Calculated properties

According to GGA-PBE, BaCaZr2O6 (P4/mmm) has a volume of the unit cell (10 atoms) of 146.0 Å³.